* HfZr3Cu2 intermetallic (space group No. 99): vdW-DF-cx conventional cell volume 111.9 Å³, number of formula units Z 1, volume per atom 18.66 Å³
* NaLi3I4 (sodium lithium iodide) (space group No. 221): PBEsol unit cell volume 221.9 Å³, number of formula units Z 1